First-principles data

Ge1 Ru1 S1 in Pmn2₁, orthorhombic by DFT (r2SCAN) => gap slope with pressure 6.1 meV/GPa, calculated gap slope with log volume -0.92 eV, calculated least direct gap slope with log volume -1.18 eV, hydrostatic bulk modulus 151 GPa
KHgI₃·H₂O in Pna2₁, orthorhombic by r²SCAN+rVV10 => gap slope with pressure -88.1 meV/GPa, calculated gap slope with log volume 1.13 eV, calculated least direct gap slope with log volume 1.13 eV, hydrostatic bulk modulus 12.9 GPa